Calculated properties

## Ca2YbSbBr3 in P4/mmm
r²SCAN+rVV10 results
cell volume per atom: 31.5 Å^3/atom

## monoclinic CsPuSnCl6 in C2
r²SCAN+rVV10 results
total magnetic moment per atom: 0.56 μ_B/atom

## orthorhombic Y3InO6 in Cmc2_1
r2SCAN results
root-mean-square displacement of yttrium atoms along a at 298 K: 0.066 Å
Y rms displacement from equilibrium along b, ⟨u_b²⟩^(1/2), at 298 K: 0.070 Å
u_rms of Y along c at 298 K: 0.065 Å
root-mean-square displacement of indium atoms along a at 298 K: 0.091 Å
In rms displacement from equilibrium along b, ⟨u_b²⟩^(1/2), at 298 K: 0.088 Å
u_rms of In along c at 298 K: 0.060 Å

## tetragonal CdSnP2(110)/tetragonal AgInS2(110) junction
HSE06 results
remark: not checked against measurements
valence-band edge of the film above that of the substrate: 0.52 eV
conduction-band edge of the film above that of the substrate: 0.26 eV

## tetragonal CuInS2(101) with a tetragonal ZnSnP2(101) overlayer, lattice match 2
r²SCAN+rVV10 results
work of separation: 1.12 J/m²
d_min across the interface: 2.19 Å

## trigonal MgVAsO6 in P-31c
r2SCAN results
electron effective mass in the ab plane: 0.85 m₀
electron effective mass along c: 15 m₀

## tetragonal Ti2VNi9 in P4/mmm
r2SCAN results
reflectance (λ = 450 nm): 69 %
reflectance (λ = 550 nm): 65 %
reflectance (λ = 633 nm): 67 %
reflectance (λ = 650 nm): 67 %

## Ge4S2SeTe in R3m, (11-20) surface, 5.9 Å film
r2SCAN results
surface ionisation energy: 5.29 eV

## cubic ordered In0.75Ga0.25P in P-43m, vanadium substitutional on Ga
r²SCAN with HSE06 band edges results
(+/0) CTL above the VBM: 0.07 eV
(+/0) CTL below the CBM: 1.50 eV
(0/-) CTL above the VBM: 1.56 eV
(0/-) CTL below the CBM: 0.01 eV

## C13H12N4O in P21
r²SCAN+rVV10 results
ΔE_hull: 241 meV atom⁻¹
cohesive energy (E_coh): 5.05 eV/atom
ρ: 1.43 g/cm³

## monoclinic LaYO4 in Cm
r2SCAN results
direction-averaged hole mass m_h (harmonic mean): 1.640 m₀

## hexagonal SnTaSe2 in P6_3/mmc
r2SCAN results
G-modulus: 28.4 GPa
Young's modulus E: 74.7 GPa
Poisson ratio: 0.31
ρ: 8.04 g/cm³
bulk modulus: 67.2 GPa
Ranganathan–Ostoja-Starzewski anisotropy index: 4.6